Rh₄Ir₅ (Immm, orthorhombic) by DFT-r2SCAN -> ΔE_f -0.02 eV/atom
ScInTe₂ (R3m, rhombohedral) by DFT-HSE06 (remark: doubtful: it includes the strain energy of another functional's geometry) -> ΔE_f -0.98 eV/atom
Ag₄Sb₃Se₈ (R-3m, rhombohedral) by r²SCAN+rVV10 -> ΔE_f -0.13 eV/atom
Li6Y2Mg11 (R-3m) by DFT-r2SCAN -> ΔE_f 0.00 eV/atom
Y₆Fe₂In (Immm, orthorhombic) by DFT-r2SCAN -> ΔE_f -0.14 eV/atom
Sr₄MnTi₃O₁₂ (Im-3m, cubic) by DFT-r2SCAN -> ΔE_f -3.25 eV/atom
Hf₁₆Ni₃₁CdAl₁₆ (I-43m, cubic) by DFT-PBEsol -> ΔE_f -0.61 eV/atom
AgCd₂GaSe₄ (Cm, monoclinic) by PET-OMAD-S (machine-learned potential) -> ΔE_f -0.45 eV/atom
SrMg₂P₂O₈ (R-3, rhombohedral) by mBEEF (remark: doubtful: it includes the strain energy of another functional's geometry) -> ΔE_f -3.03 eV/atom
TlAlSe₂ (I4/mcm, tetragonal) by r²SCAN+rVV10 -> ΔE_f -0.88 eV/atom
PdNi₆Cu₂In₃ (P3m1, trigonal) by PET-OMat-S (machine-learned potential) -> ΔE_f 0.00 eV/atom
Ti₂Mo₃Al₅ (I-4, tetragonal) by DFT-r2SCAN -> ΔE_f -0.25 eV/atom
DyMg₂Cu₉ (P6₃/mmc, hexagonal) by DFT-r2SCAN -> ΔE_f -0.18 eV/atom
MgCdZn₄Se₆ (Pmm2, orthorhombic) by DFT-r2SCAN -> ΔE_f -0.92 eV/atom
MgRhIr₂B (P4/mmm, tetragonal) by DFT-r2SCAN -> ΔE_f -0.35 eV/atom
Ta5Cu (P4/mmm) by DFT-PBEsol -> ΔE_f 0.06 eV/atom
Y2TeS (R3m) by r²SCAN+rVV10 -> ΔE_f -1.97 eV/atom
Rb₂LiUCl₆ (Fm-3m, cubic) by r²SCAN+U -> ΔE_f -2.22 eV/atom
ferroelectric Sn₂P₂S₆ by SCAN -> ΔE_f -0.41 eV/atom
PbSi₇C₈ (R3m, rhombohedral) by PET-OMat-S+D3(BJ) (machine-learned potential) -> ΔE_f 0.03 eV/atom
VSnS₂Se₂ (P-3m1, trigonal) by rVV10 -> ΔE_f -0.53 eV/atom
ordered GeSb₂Se₀.₅Te₃.₅ (Pm, monoclinic) by rev-vdW-DF2 -> ΔE_f -0.13 eV/atom
CsKTeO₃ (P-3m1, trigonal) by DFT-r2SCAN -> ΔE_f -1.64 eV/atom
Zr₃C₂Te (R3m, rhombohedral) by DFT-r2SCAN -> ΔE_f -1.00 eV/atom
NaCa₃Hf₄N₈ (R-3m, rhombohedral) by DFT-r2SCAN -> ΔE_f -1.62 eV/atom
TiW₁₅Rh₄₈ (Fmm2, orthorhombic) by DFT-r2SCAN -> ΔE_f -0.31 eV/atom
Pd6CuAl2 (P42/mnm) by DFT-r2SCAN -> ΔE_f -0.60 eV/atom
Ti4PtSe10 (P-3m1) by PET-OMAD-S (machine-learned potential) (remark: doubtful: it includes the strain energy of another functional's geometry) -> ΔE_f -0.98 eV/atom
TiPdGe (P-62m) by DFT (LDA) (remark: doubtful: it includes the strain energy of another functional's geometry) -> ΔE_f -0.75 eV/atom
Mn4IrTe5 (P63/mmc) by DFT-r2SCAN -> ΔE_f -0.40 eV/atom
ordered Hf₀.₅Zr₀.₅Ta₂AlC₄ (P1, triclinic) by N12 -> ΔE_f -0.45 eV/atom
Ta₃Ru₄Cu (Pmmm, orthorhombic) by revTPSS -> ΔE_f -0.29 eV/atom